LaAuSb (P3m1, No. 156)
functional: r2SCAN+rVV10
small-sphere absorption in water over the 400–700 nm range: 14 μm²/μm³
small-sphere absorption in water over the 700–1350 nm range: 4.1 μm²/μm³

Pd2PtBi2 (R-3m, No. 166)
functional: r²SCAN
small-sphere absorption in water over the 400–700 nm range: 17 μm²/μm³
small-sphere absorption in water over the 700–1350 nm range: 4.0 μm²/μm³